DFT-r2SCAN gives orthorhombic ordered Ge₀.₅Si₀.₅O₂ (Cmmm, No. 65) ((001) in-plane biaxial strain of -3%) a mean atomic volume of 8.2 A^3/atom.
DFT-r2SCAN gives Zr2NbAu (P4/mmm) a bulk elastic modulus of 133 GPa.
DFT-HSE06 predicts that monoclinic SbI₃ (antimony triiodide) (C2/m, No. 12) (lattice fixed to that of RuI₃) has a calculated direct band gap of 1.895 eV. As measured, unstrained SbI3 (R-3) has a band gap of 2.3 eV.
DFT-r2SCAN gives tetragonal AlRh₄La₂Ge₃ (P4̄m2, No. 115) an optical dielectric constant (real part, 633 nm) of 0.53 and an imaginary part of the dielectric function at 633 nm of 14.
DFT-PBEsol gives the (11-20) surface of Al2B2P3As (P3m1) (7.0 Å film) a surface energy γ of 0.44 J/m2.
DFT-r2SCAN gives tetragonal CuYSb₂ (P4/nmm, No. 129) an optical dielectric constant (real part, 633 nm) of 5.0 and an imaginary part of the dielectric function at 633 nm of 17.
DFT-r2SCAN predicts that DyBi2O4I (P4/mmm) (at 300 K) has a median heat-carrier speed in the least thermally conductive direction of 1.5 km s⁻¹ and a median phonon lifetime (heat-carrying modes, minimum-κ direction) of 42 ps.
DFT-PBEsol predicts that rhombohedral PbAg₂SrCl₆ (R3̄, No. 148) ([11̄00] axis strained uniaxially by -0.75%) (remark: without LO-TO splitting) has a highest Γ-point phonon frequency of 227 cm⁻¹.
rev-vdW-DF2 predicts that rhombohedral ordered Ca₂NBr₀.₅I₀.₅ (R3̄m, No. 166) (remark: doubtful) has an effective mass of electrons of 0.67 m_0.
r²SCAN with HSE06 band edges predicts that V_Zr in cubic zirconium oxysulfide (optimal growth conditions for forming the defect) has a formation energy with the Fermi level at midgap of 4.54 eV.
DFT-r2SCAN gives cubic Zn₂₂Zr (Fd3̄m, No. 227) a principal EFG component Vzz at the Zr site of 0.00 ×10²¹ V/m².
r²SCAN+rVV10 predicts that rocksalt barium telluride (Fm3̄m, No. 225) has a per-atom electron population of the occupied Ba(5p) states of 6.0, a mean energy of the filled barium 5p states measured from the valence band edge of -12.53 eV, a per-atom electron population of the occupied Te(5s) states of 1.9, a mean energy of the filled tellurium 5s states measured from the valence band edge of -9.29 eV, a per-atom electron population of the occupied Te(5p) states of 5.4 and a mean energy of the filled tellurium 5p states measured from the valence band edge of -0.96 eV.